Simulation summary

1. ordered Ga0.75Al0.25Sb (space group P-43m): r2SCAN+rVV10 field gradient Vzz (Ga) 0.018 ×10²¹ V/m², field gradient's asymmetry (Ga) 0.00, quadrupole coupling size (Ga) 0.075 MHz, highest NQR line (Ga) 0.037 MHz, field gradient Vzz (Al) 0.00 ×10²¹ V/m², field gradient Vzz (Sb) -6.44 ×10²¹ V/m²
2. ScAu2In2 (space group Pmmn): DFT (r2SCAN) field gradient Vzz (Sc) -1.83 ×10²¹ V/m², field gradient's asymmetry (Sc) 0.75, quadrupole coupling size (Sc) 9.74 MHz, highest NQR line (Sc) 1.96 MHz
3. NiFeSe2 (space group P-4m2): r2SCAN+rVV10 field gradient Vzz (Se) 8.73 ×10²¹ V/m², field gradient's asymmetry (Se) 0.65
4. Ni5CuAl4 (space group P4/mmm): DFT (r2SCAN) field gradient Vzz (Cu) 0.92 ×10²¹ V/m², field gradient's asymmetry (Cu) 0.00, quadrupole coupling size (Cu) 4.89 MHz, highest NQR line (Cu) 2.45 MHz
5. Sc2Zn3Al (space group Fmmm): DFT (r2SCAN) field gradient Vzz (Al) 2.90 ×10²¹ V/m², field gradient's asymmetry (Al) 0.03, quadrupole coupling size (Al) 10.3 MHz, highest NQR line (Al) 3.08 MHz
6. La2Pt4ZnSb3 (space group P-4m2): DFT (r2SCAN) field gradient Vzz (La) -2.04 ×10²¹ V/m², quadrupole coupling size (La) 10.1 MHz, highest NQR line (La) 2.17 MHz, field gradient Vzz (Zn) 0.32 ×10²¹ V/m², field gradient's asymmetry (Zn) 0.00
7. Mg2Ir5CuB2 (space group P4/mbm): DFT (r2SCAN) field gradient Vzz (Mg) -0.44 ×10²¹ V/m², quadrupole coupling size (Mg) 2.13 MHz, highest NQR line (Mg) 0.638 MHz, field gradient Vzz (Cu) 1.27 ×10²¹ V/m², field gradient's asymmetry (Cu) 0.00
8. Fe5Co6Ga (space group Immm): DFT (r2SCAN) field gradient Vzz (Ga) -0.64 ×10²¹ V/m², field gradient's asymmetry (Ga) 0.44, quadrupole coupling size (Ga) 2.63 MHz, highest NQR line (Ga) 1.36 MHz
9. Ti4Nb2Ge3C3 (space group C2/c): DFT (r2SCAN) field gradient Vzz (Nb) 2.16 ×10²¹ V/m², field gradient's asymmetry (Nb) 0.42, quadrupole coupling size (Nb) 16.7 MHz, highest NQR line (Nb) 2.74 MHz
10. Ba2UO2(PO4)2 (space group C2/m): DFT (r2SCAN) field gradient Vzz (Ba) 7.71 ×10²¹ V/m², field gradient's asymmetry (Ba) 0.13, quadrupole coupling size (Ba) 44.0 MHz, highest NQR line (Ba) 22.1 MHz, field gradient Vzz (U) 92.8 ×10²¹ V/m², field gradient's asymmetry (U) 0.65
11. SrCu2P2 (space group I4/mmm): DFT (r2SCAN) field gradient Vzz (Sr) 0.16 ×10²¹ V/m², field gradient's asymmetry (Sr) 0.00, quadrupole coupling size (Sr) 1.16 MHz, highest NQR line (Sr) 0.193 MHz, field gradient Vzz (Cu) -0.22 ×10²¹ V/m², field gradient's asymmetry (Cu) 0.00
12. CsKSnS3 (space group C2/m): r2SCAN+rVV10 field gradient Vzz (Cs) 5.33 ×10²¹ V/m², field gradient's asymmetry (Cs) 0.12, quadrupole coupling size (Cs) 0.442 MHz, highest NQR line (Cs) 0.095 MHz, field gradient Vzz (K) -0.82 ×10²¹ V/m², field gradient's asymmetry (K) 0.51